DFT results

r²SCAN gives TlInSiTe4 (I-4) a cell volume (Z = 2) of 510.6 Å³.
GGA-PBEsol gives RbKSe6 (C2/m) a cell volume of 480.2 Å³ and a number of formula units Z of 2.
r²SCAN predicts that Cs4(CN)I3 (No. 8) has a cell volume of 745.7 Å³, a number of atoms in the cell of 18 and a volume per atom of 41.43 Å³.
r²SCAN predicts that WAlSe4 (No. 65) has a cell volume of 269.7 Å³, a number of atoms in the cell of 12 and a volume per atom of 22.48 Å³.
r2SCAN+U predicts that CoWO3(CO3) (No. 14) has a cell volume of 766.8 Å³ and a number of formula units Z of 8.
GGA-PBEsol predicts that Ca4Sc4Ga2O13 (No. 121) has a cell volume of 780.5 Å³ and a number of atoms in the cell of 46.
BEEF-vdW predicts that Sn2N2Se (No. 194) has a cell volume (Z = 2) of 167.4 Å³ and a volume per atom of 16.74 Å³.
r²SCAN gives Lu3Si2 (No. 127) a cell volume of 216.4 Å³, a number of atoms in the cell of 10 and a volume per atom of 21.64 Å³.
GGA-PBEsol predicts that Au2SiCO (No. 38) has a cell volume of 273.8 Å³ and a number of atoms in the cell of 20.
r²SCAN predicts that Mg2Ti4CN (P-3m1) has a cell volume of 120.3 Å³ and a number of formula units Z of 1.
r²SCAN gives lanthanum hexaboride (LaB6) (No. 221) a cell volume of 71.46 Å³, a number of atoms in the cell of 7 and a volume per atom of 10.21 Å³.
HSE06 gives Ac2Be2O5 (No. 15) a cell volume (Z = 4) of 437.8 Å³ and a volume per atom of 12.16 Å³.
BEEF-vdW predicts that hexagonal Mn5Si3 has a cell volume (16 atoms) of 199.7 Å³.
PET-OMat-S+D3(BJ) (machine-learned potential) predicts that InGaSe2 (No. 156) has a cell volume (8 atoms) of 214.6 Å³ and a volume per atom of 26.82 Å³.
r²SCAN gives Rb3AuCl2 (Immm) a cell volume (12 atoms) of 456.8 Å³.
SevenNet-l3i5 (machine-learned potential) predicts that Sr2HfSnO6 (No. 123) has a cell volume of 140.5 Å³ and a number of formula units Z of 1.
r2SCAN+rVV10 gives In2SbAs (No. 19) a cell volume (16 atoms) of 527.2 Å³ and a volume per atom of 32.95 Å³.
r²SCAN gives epsilon-ZrH2 (I4/mmm) a cell volume of 54.93 Å³, a number of atoms in the cell of 6 and a volume per atom of 9.156 Å³.
MACE-MPA-0 (machine-learned potential) gives Ni12AlAgCu2 (No. 2) a cell volume of 185.3 Å³ and a number of atoms in the cell of 16.
r²SCAN gives SrAl2Te2Se2 (No. 30) a cell volume (14 atoms) of 427.7 Å³.
SevenNet-0 (machine-learned potential) gives BaYFe2O5 (P4/mmm) a cell volume of 121.4 Å³ and a number of formula units Z of 1.
r²SCAN predicts that SrZr3CS5 (No. 62) has a cell volume (40 atoms) of 833.2 Å³ and a volume per atom of 20.83 Å³.
r²SCAN predicts that Al2Ga2Se4TeS (No. 1) has a cell volume (20 atoms) of 563.6 Å³.
r²SCAN gives BaIr2 (No. 212) a cell volume (12 atoms) of 306.8 Å³ and a volume per atom of 25.57 Å³.